Calculated properties

| Formula | Symmetry | Case | lab value | Method | Result |
|---|---|---|---|---|---|
| FeMg2O6W | R3, No. 146 | - | - | DFT (PBE) | density 5.89 g/cm³; energy above competing phases 89 meV/atom; cohesive energy 5.63 eV/atom |
| AuEuSb | P63/mmc, No. 194 | - | - | r2SCAN meta-GGA | density 9.67 g/cm³; energy above competing phases -75 meV/atom; cohesive energy 3.71 eV/atom; states at Fermi level 0.13 per eV per atom |
| Gd2NbPt5Se | P4/nmm, No. 129 | - | - | r2SCAN meta-GGA | density 14.09 g/cm³; energy above competing phases 22 meV/atom; cohesive energy 6.21 eV/atom; states at Fermi level 0.28 per eV per atom |
| HfMoO7Te | P3, No. 143 | - | - | r2SCAN+D4 | density 4.67 g/cm³; energy above competing phases 37 meV/atom |
| BiDyRh | F-43m, No. 216 | - | - | DFT (PBEsol) | density 11.14 g/cm³; states at Fermi level 1.01 per eV per atom |
| BrMoS | F-43m, No. 216 | - | - | optB86b-vdW | density 5.63 g/cm³; energy above competing phases -20 meV/atom |
| double perovskite Ca2FeO6Sb | - | - | - | r2SCAN+U | density 5.03 g/cm³; energy above competing phases -19 meV/atom |
| Ba(OH)2·H2O | Cmc21 | - | Ba(OH)2(H2O) (phase not stated): density 3.743 g/cm³ (powder, relative density) | r2SCAN+rVV10 | density 3.88 g/cm³; energy above competing phases 25 meV/atom; cohesive energy 4.15 eV/atom |
| CoRh2Te4 | C2/m, No. 12 | spin-paired calculation | - | DFT (PBE) | density 8.57 g/cm³; cohesive energy 4.01 eV/atom; states at Fermi level 0.76 per eV per atom |
| Heusler AlNbRu2 | - | - | - | r2SCAN meta-GGA | density 9.18 g/cm³; energy above competing phases -185 meV/atom; cohesive energy 6.40 eV/atom; states at Fermi level 0.04 per eV per atom |
| C8K5N8Nb | I-4, No. 82 | - | - | r2SCAN meta-GGA | density 2.15 g/cm³; energy above competing phases 141 meV/atom; cohesive energy 5.33 eV/atom |
| Mn2NiO6Ti | R3, No. 146 | - | - | r2SCAN+U | density 5.08 g/cm³; energy above competing phases 35 meV/atom |
| Cr2MnO6 | P42/mnm, No. 136 | - | - | r2SCAN+U | density 5.00 g/cm³; energy above competing phases 15 meV/atom; states at Fermi level 0.09 per eV per atom |
| LiMgAlF6 | P312 | - | - | r2SCAN meta-GGA | density 3.26 g/cm³; energy above competing phases 10 meV/atom; cohesive energy 5.07 eV/atom |
| Rh2GeTe2 | P63/mmc | - | - | r2SCAN+rVV10 | density 8.59 g/cm³; cohesive energy 4.55 eV/atom; states at Fermi level 0.40 per eV per atom |
| BaSSe | P213, No. 198 | - | - | r2SCAN meta-GGA | density 3.89 g/cm³; energy above competing phases 125 meV/atom; cohesive energy 4.03 eV/atom |
| ClCsO3U | P21/m, No. 11 | - | - | r2SCAN+rVV10 | density 5.64 g/cm³; energy above competing phases -17 meV/atom; cohesive energy 5.73 eV/atom |
| tetragonal Na3S4Sb | P-421c, No. 114 | - | - | r2SCAN meta-GGA | density 2.84 g/cm³; energy above competing phases -15 meV/atom; cohesive energy 3.14 eV/atom |
| Be2CaP2 | P-3m1, No. 164 | - | - | r2SCAN meta-GGA | density 2.49 g/cm³; energy above competing phases -120 meV/atom; cohesive energy 4.15 eV/atom |
| CrO6Sr2Ta | Fm-3m, No. 225 | - | - | r2SCAN meta-GGA | density 6.83 g/cm³; energy above competing phases -63 meV/atom; cohesive energy 6.36 eV/atom |
| CCl2Gd2 | P-3m1, No. 164 | - | - | DFT (PBE) | density 5.24 g/cm³; energy above competing phases 8 meV/atom; cohesive energy 5.12 eV/atom |
| AlH5K2Na | Amm2, No. 38 | - | - | r2SCAN meta-GGA | density 1.66 g/cm³; energy above competing phases 29 meV/atom; cohesive energy 2.29 eV/atom |
| tetragonal BLiO2 | - | - | BLiO2 (phase not stated): density 2.18 g/cm³ (298 K, monoclinic) | r2SCAN meta-GGA | density 2.89 g/cm³ |
| B4O5S | C2, No. 5 | - | - | DFT (PBE) | density 0.84 g/cm³; energy above competing phases -16 meV/atom; cohesive energy 6.43 eV/atom |